Calculated properties

PBE+U predicts that orthorhombic perovskite ScCrO3 has a unit cell volume of 208.4 Å³ and a number of formula units Z of 4. r2SCAN gives Mg3Zn2Se2Te3 [Imm2] a unit cell volume of 577.1 Å³ and a number of atoms in the cell of 20. r2SCAN gives CuAgZn5 [P4/mmm] a unit cell volume of 105.0 Å³ and a number of formula units Z of 1. r2SCAN gives SrCaPb [Pnma] a unit cell volume of 427.3 Å³ and a number of atoms in the cell of 12. PET-OMat-S (machine-learned potential) predicts that Pt3Sn4 [C2/m] has a unit cell volume of 300.7 Å³ and a number of formula units Z of 2. PBE+U predicts that EuMo2Fe10 [Immm] has a unit cell volume of 351.3 Å³ and a number of atoms in the cell of 26. EAM (force field) gives Co2PdNi2 [C2/m] a unit cell volume (10 atoms) of 119.3 Å³ and a volume per atom of 11.93 Å³. HSE06+D3(BJ) predicts that Ag2TeBr6 [R-3] has a unit cell volume (hexagonal axes) of 759.0 Å³, a number of atoms in the cell of 27 and a volume per atom of 28.11 Å³. HSE06+D3 gives InClBr2 [Cm] a unit cell volume of 496.2 Å³ and a number of formula units Z of 4. TM gives HfTiRuCo [P4mm] a unit cell volume (4 atoms) of 59.07 Å³. optPBE-vdW predicts that RuAu3Al4 [P4/mmm] has a unit cell volume (Z = 1) of 126.0 Å³. GFN1-xTB (tight binding) gives WTi4C5 [R-3m] a unit cell volume (hexagonal axes, 30 atoms) of 285.9 Å³ and a volume per atom of 9.531 Å³. r²SCAN+rVV10 predicts that Sb4O5Br2 [P21/c] has a unit cell volume (22 atoms) of 451.7 Å³ and a volume per atom of 20.53 Å³. r2SCAN gives La3Rh2Cu2Zn4 [Immm] a unit cell volume (Z = 2) of 427.5 Å³ and a volume per atom of 19.43 Å³. rev-vdW-DF2 gives ZrTaNb2N4 [P-6m2] a unit cell volume (Z = 1) of 88.10 Å³. HSE06 gives Au3In [P4/mmm] a unit cell volume (4 atoms) of 75.52 Å³. LAK gives K2CuNbS4 [Fddd] a unit cell volume of 1708 Å³ and a number of formula units Z of 8. r2SCAN gives La7Mg2N8 [P-3m1] a unit cell volume of 295.8 Å³ and a number of atoms in the cell of 17. PBEsol+D3 gives RbLiZnO2 [P3m1] a unit cell volume of 65.32 Å³ and a number of formula units Z of 1. r²SCAN+rVV10 gives KBC7 [P-6m2] a unit cell volume (9 atoms) of 116.4 Å³. r²SCAN+rVV10 gives TlBiO2 [I-4] a unit cell volume of 613.4 Å³, a number of atoms in the cell of 32 and a volume per atom of 19.17 Å³. HSE06 predicts that Y2TaNbSn2 [P-4m2] has a unit cell volume (6 atoms) of 142.5 Å³. r²SCAN+rVV10 gives CsGaH3 [C2/m] a unit cell volume of 434.6 Å³, a number of formula units Z of 4 and a volume per atom of 21.73 Å³. PBE predicts that HfNb2Fe2Al6 [Pmmn] has a unit cell volume (Z = 2) of 343.6 Å³. PBEsol predicts that Mg4SSeTe2 [Cm] has a unit cell volume of 911.6 Å³, a number of formula units Z of 4 and a volume per atom of 28.49 Å³. PET-OMat-S (machine-learned potential) gives TlGeI3 [Pnma] a unit cell volume of 788.5 Å³ and a number of atoms in the cell of 20. OFR2 predicts that LaPt2Ag3 [P6/mmm] has a unit cell volume (Z = 1) of 116.5 Å³. PBEsol gives TiSn2 [I4/mcm] a unit cell volume (12 atoms) of 259.8 Å³. r²SCAN+rVV10 gives InGaAl3Sb5 [R3m] a unit cell volume (hexagonal axes) of 902.8 Å³ and a number of formula units Z of 3. r2SCAN gives V9Te8 [P1] a unit cell volume of 394.1 Å³ and a number of atoms in the cell of 17. r²SCAN+U gives CoAl2TiO6 [R-3m] a unit cell volume (hexagonal axes) of 334.2 Å³, a number of atoms in the cell of 30 and a volume per atom of 11.14 Å³. rev-vdW-DF2 gives Sn2NbSe2 [P63/mmc] a unit cell volume (Z = 2) of 244.1 Å³.